{"formula": "Pb2CdS3", "sg": "Immm", "xc": "SevenNet-l3i5 (machine-learned potential)", "remark": "without LO-TO splitting", "highest phonon wavenumber at q = 0 (without LO–TO splitting) [cm^-1]": 217}
{"formula": "Bi2OS2", "sg": "No. 12", "xc": "r2SCAN+rVV10", "modulus of rigidity [GPa]": 17.2, "elastic modulus (E) [GPa]": 43.8, "Poisson's ratio (μ)": 0.27, "volumetric mass density [g cm⁻³]": 7.11, "B [GPa]": 29.1, "elastic anisotropy (universal index)": 3.9}
{"formula": "RuV5", "sg": "No. 65", "xc": "r2SCAN", "on-site magnetic moment m_Ru [μ_B]": 0.04}
{"formula": "AlGaBiSe4", "sg": "No. 126", "xc": "r2SCAN+rVV10", "ab-plane effective electron mass [m_e]": 1.4, "electron effective mass m_e* along the c direction [m_e]": 1.0}
{"formula": "LaHBrI", "sg": "No. 160", "xc": "LDA", "lowest zone-center optical phonon frequency (negative if imaginary) [cm^-1]": 86.08}
{"formula": "SnTi2Sc", "sg": "No. 63", "xc": "r2SCAN", "modulus of rigidity [GPa]": 54, "elastic modulus (E) [GPa]": 135}
{"formula": "Sn2Zn3Se2Te3", "sg": "No. 12", "xc": "HISS", "remark": "doubtful: it relaxed to a cell whose proportions differ from the given one's by over 8%", "theoretical VBM–CBM gap [eV]": 0.24}
{"formula": "GaHgSbTe", "sg": "No. 160", "xc": "HSE06 + spin-orbit coupling", "σ_a/τ (undoped, 300 K) [×10¹⁸ per Ω m s]": 0.33, "σ_a/τ (undoped, 600 K) [×10¹⁸ per Ω m s]": 1.0, "σ_a/τ (undoped, 900 K) [×10¹⁸ per Ω m s]": 2.0, "conductivity-to-relaxation-time ratio (undoped, c direction, 300 K) [×10¹⁸ per Ω m s]": 0.13, "conductivity-to-relaxation-time ratio (undoped, c direction, 600 K) [×10¹⁸ per Ω m s]": 0.49, "conductivity-to-relaxation-time ratio (undoped, c direction, 900 K) [×10¹⁸ per Ω m s]": 0.98}
{"formula": "La4Ir2Sb", "sg": "Cmcm", "xc": "r2SCAN", "EFG V_zz (Sb) [×10²¹ V/m²]": -7.18, "asymmetry parameter η of the Sb EFG tensor": 0.04, "magnitude of C_Q(Sb) [MHz]": 94.3, "highest ν_NQR(Sb) [MHz]": 28.3}
{"formula": "cesium oxide (0001) (R-3m) on top of titanium dioxide (100) (P42/mnm)", "xc": "r2SCAN+rVV10", "work of separation [J/m2]": 0.587, "closest atomic contact across the interface [Å]": 2.98, "interface dipole [eV]": -3.60}
{"formula": "Ti2MoRu", "sg": "P4/mmm", "xc": "r2SCAN", "EFG V_zz (Ti) [×10²¹ V/m²]": 0.54, "asymmetry parameter η of the Ti EFG tensor": 0.82, "magnitude of C_Q(Ti) [MHz]": 3.25, "highest ν_NQR(Ti) [MHz]": 0.645, "EFG V_zz (Mo) [×10²¹ V/m²]": -1.65, "asymmetry parameter η of the Mo EFG tensor": 0.00}
{"formula": "Y2B", "sg": "R-3m", "xc": "mBEEF", "D(E) averaged from about 0.2 eV below to about 0.2 eV above E_F [states/eV per atom]": 1.197, "average v_F [10⁵ m/s]": 1.886}
{"formula": "MoNF3", "sg": "No. 2", "xc": "r2SCAN+rVV10", "theoretical minimum direct band gap [eV]": 2.74}
{"formula": "AgI2Cl4", "sg": "Imm2", "xc": "r2SCAN+rVV10", "V/N [Å^3/atom]": 29.9}
{"formula": "Ba2CuO3", "sg": "Immm", "case": "Hf substituting for Ba, 1 in 10", "xc": "TM", "remark": "doubtful: it includes the strain energy of another functional's geometry", "substitutional energy [eV]": -1.90}
{"formula": "Ni2PtCoSi4", "sg": "No. 6", "case": "+2% uniaxial deformation along [100], cell otherwise fixed", "xc": "r2SCAN", "mean NN distance [Å]": 2.302, "shortest center-to-vertex distance in the Co coordination polyhedron [Å]": 2.302, "d_max from Co to its first coordination shell [Å]": 2.779}
{"formula": "HfBa3F10", "sg": "No. 63", "case": "temp. 300 K", "xc": "r2SCAN", "median mean free path Λ of thermal energy carriers [nm]": 2.9, "median group velocity of heat-carrying phonons [km/s]": 1.9, "median τ_ph (heat carriers) [ps]": 1.8}
{"formula": "BeMgS2", "sg": "No. 122", "xc": "r2SCAN", "bulk modulus divided by modulus of rigidity": 2.11, "longitudinal speed of sound [km/s]": 7.46, "sound velocity v_T (shear mode) [km/s]": 4.02, "average speed of sound [km/s]": 4.49, "θ_D [K]": 508, "lower limit of lattice thermal conductivity [W m-1 K-1]": 1.2}
{"formula": "clinopyroxene MnCaGe2O6", "xc": "r2SCAN+U", "mean phonon frequency ⟨ω⟩ for Ca atoms [cm^-1]": 205, "mean phonon frequency ⟨ω⟩ for Mn atoms [cm^-1]": 198, "mean phonon frequency ⟨ω⟩ for Ge atoms [cm^-1]": 294, "mean phonon frequency ⟨ω⟩ for O atoms [cm^-1]": 452}
{"formula": "Pa2FeNiO8", "sg": "No. 82", "xc": "r2SCAN+U", "Ni–O nearest-neighbor distance [Å]": 1.87, "Fe–O nearest-neighbor distance [Å]": 1.91, "Pa–O nearest-neighbor distance [Å]": 2.22}
{"formula": "ordered ErTe0.5Se0.5", "sg": "No. 160", "xc": "r2SCAN+rVV10", "remark": "4f moments left out", "magnetization M [μB per atom]": 0.00}
{"formula": "Gd5Si3", "sg": "No. 193", "xc": "B3LYP", "ΔH_f [eV per atom]": -0.66}
{"formula": "V3Ru3Si2", "sg": "R3m", "xc": "r2SCAN", "plasma energy [eV]": 1.98, "square root of the mean-square Fermi velocity [×10⁵ m/s]": 2.07, "product of electrical resistivity ρ and carrier mean free path λ [×10⁻¹⁶ Ω m²]": 30.2, "smallest intraband plasma frequency [eV]": 1.92, "ħω_p (max) [eV]": 2.01, "resistivity scaling figure of merit ρλ for the best axis [×10⁻¹⁶ Ω m²]": 29.3}
{"formula": "Pt8Ni2Cr", "sg": "No. 12", "xc": "r2SCAN", "EFG V_zz (Cr) [×10²¹ V/m²]": 1.06, "asymmetry parameter η of the Cr EFG tensor": 0.38, "magnitude of C_Q(Cr) [MHz]": 3.85, "highest ν_NQR(Cr) [MHz]": 1.97, "EFG V_zz (Ni) [×10²¹ V/m²]": 4.60, "asymmetry parameter η of the Ni EFG tensor": 0.13}
{"formula": "chalcopyrite silver aluminium selenide", "sg": "No. 122", "case": "-1% uniaxial deformation along [001]", "xc": "r2SCAN", "remark": "without LO-TO splitting", "highest phonon wavenumber at q = 0 (without LO–TO splitting) [cm^-1]": 362}
{"formula": "SnK8Sb4", "sg": "No. 227", "xc": "r2SCAN+rVV10", "number of 3p electrons per potassium atom in filled states": 6.0, "potassium 3p band centre (filled states only, valence band top at zero) [eV]": -14.52, "number of 5s electrons per tin atom in filled states": 1.4, "tin 5s band centre (filled states only, valence band top at zero) [eV]": -7.11, "number of 5p electrons per tin atom in filled states": 2.5, "number of 5s electrons per antimony atom in filled states": 1.7}
{"formula": "Ni14MoGe", "sg": "No. 123", "xc": "r2SCAN", "highest spin moment in any atom-centred sphere [μ_B]": 0.95}
{"formula": "strontium orthoplumbate (010)", "sg": "No. 55", "case": "Sr termination above O, from the bulk band edges", "xc": "r2SCAN", "conduction band minimum below the vacuum level [eV]": 2.70}
{"formula": "LuAP", "sg": "No. 74", "xc": "r2SCAN", "highest infrared-active longitudinal optical mode frequency [cm^-1]": 810}
{"formula": "BaTeO4", "sg": "P21/c", "xc": "HSE06", "theoretical minimum direct band gap [eV]": 4.23, "theoretical SOC-corrected band gap [eV]": 4.23, "theoretical minimum vertical band gap in the presence of SOC [eV]": 4.23}
{"formula": "Zr2Se2S", "sg": "No. 12", "xc": "r2SCAN", "modulus of rigidity [GPa]": 44, "elastic modulus (E) [GPa]": 111}
{"formula": "Sc2CuKSe4", "sg": "No. 63", "xc": "r2SCAN+rVV10", "volumetric mass density [g cm⁻³]": 4.66, "formation energy with respect to competing phases [meV/atom]": 11, "atomization energy per atom [eV per atom]": 4.62}